First-principles data

crystal	space group	theory	remark	result
CaLa2InS	P4/mmm, no. 123	SevenNet-0 (machine-learned potential)	-	shear modulus (Hill average) 18.75 GPa; Young's modulus (Hill average) 50.55 GPa; elastic constant C11 118.8 GPa; elastic constant C12 26.69 GPa; elastic constant C13 27.56 GPa; elastic constant C33 99.32 GPa
Rb3La2PrTe6	C2/m, no. 12	r²SCAN+rVV10	-	distance to the next valence band 0.00 eV
RbLiPuO3	P2_1/m, no. 11	r²SCAN	-	electron density of states mass 11 m_e; effective density of conduction states at 300 K 9.7e+20 per cm³; distance to the next conduction band of its spin 0.00 eV; distance to the conduction bottom of the other spin 1.19 eV; hole mass 2.3 m_e; hole density of states mass 4.4 m_e
Y3Fe3Bi	P6_3/m, no. 176	r²SCAN	-	magnetisation 0.44 T; spin polarisation at Fermi level -25 %
Ca2IrCu	P4/mmm, no. 123	r²SCAN	-	states at the Fermi level 0.27 per eV per atom
Ca3PtGa3	C2/m, no. 12	r²SCAN	-	colour CIELAB (L*) 79; colour CIELAB (a*) 0.00; colour CIELAB (b*) 10; colour CIELAB (C*) 10
SrSnN2	I-42d	HSE	without LO-TO splitting	top optical phonon 696 cm⁻¹
BaCrF7	P2_1/c, no. 14	r²SCAN+U	-	bulk modulus 35 GPa